Ga3Pd2Pr (P6/mmm, hexagonal); r2SCAN with the coupling to phonons; Sommerfeld constant from r2SCAN with any spin-orbit coupling correction included: 7.77 mJ/(mol K²)
Ru2TaMg (Fm-3m, cubic); Eliashberg theory (on r2SCAN's linear response, with PBEsol's spin-orbit correction); Sommerfeld constant from r2SCAN with any spin-orbit coupling correction included: 9.11 mJ/(mol K²); anisotropic Migdal–Eliashberg critical temperature T_c (r²SCAN, SOC-corrected where applicable): 0.2 K; electron-phonon coupling strength from r²SCAN with any correction for spin-orbit interaction: 0.36; r2SCAN-based isotropic Migdal–Eliashberg critical temperature corrected for spin-orbit interaction where applicable: 0.0 K; product λ⟨ω²⟩ of EPC constant and mean square phonon frequency: 145 meV²; logarithmic average phonon frequency ω_log in r2SCAN, including any spin-orbit correction: 17.9 meV
Nb3Mg4Y (P4/mmm, tetragonal), spin-orbit: if heavy; r2SCAN with the coupling to phonons; Sommerfeld constant from r2SCAN with any spin-orbit coupling correction included: 22.23 mJ/(mol K²)
Ti7Ga2O6 (C2/m, monoclinic); r2SCAN with the coupling to phonons; Sommerfeld constant from r2SCAN with any spin-orbit coupling correction included: 15.63 mJ/(mol K²)
Rh3Ti2Ca (P4/mmm, tetragonal); r2SCAN with the coupling to phonons; Sommerfeld constant from r2SCAN with any spin-orbit coupling correction included: 11.49 mJ/(mol K²)
Sc3As2S (Immm, orthorhombic); r2SCAN with the coupling to phonons; Sommerfeld constant from r2SCAN with any spin-orbit coupling correction included: 4.87 mJ/(mol K²)
RhRu2TcB4 (P-6m2, hexagonal), spin-orbit: if heavy; r2SCAN with the coupling to phonons; Sommerfeld constant from r2SCAN with any spin-orbit coupling correction included: 9.01 mJ/(mol K²)